{"compound": "LiCrO2", "space_group": "#12", "method": "MACE-MPA-0 (machine-learned potential)", "remark": "doubtful", "unit cell volume (8 atoms) [Å³]": 74.04}
{"compound": "GeSi7", "space_group": "#166", "method": "DFT-r2SCAN", "cell volume (hexagonal axes) [Å³]": 980.3, "number of formula units Z": 6}
{"compound": "Ba2PVN4", "space_group": "#99", "method": "MACE-MPA-0 (machine-learned potential)", "volume of the unit cell [Å³]": 122.1, "number of formula units Z": 1, "volume per atom [Å³]": 15.26}
{"compound": "Hg2BeSeTe2", "space_group": "#156", "method": "DFT (LDA)", "conventional cell volume [Å³]": 165.7, "number of formula units Z": 1}